At the EAM (force field) level, Ag5Al (space group P4/mmm) (P = 6 GPa) shows a minimum optical phonon frequency ω_min at the Γ point (imaginary modes negative) of 62.54 1/cm. At the PET-OMat-S (machine-learned potential) level, Nb2ReZn (space group P4/mmm) shows a minimum optical phonon frequency ω_min at the Γ point (imaginary modes negative) of 138.3 1/cm. According to DFT-PBEsol, La2RhGe (space group Amm2) has a minimum optical phonon frequency ω_min at the Γ point (imaginary modes negative) of 61.17 1/cm. According to vdW-DF-cx, MgPtPd2 (space group P4/mmm) (under biaxial strain of +2% in the (001) plane, other dimensions fixed) has a minimum optical phonon frequency ω_min at the Γ point (imaginary modes negative) of 114.3 1/cm.